DFT results

Within r²SCAN with HSE06 band edges, W$_3$Co on HfO$_2$ (remark: a learned potential made the glass; doubtful) is found to have a p-type Schottky barrier height of 3.954 eV.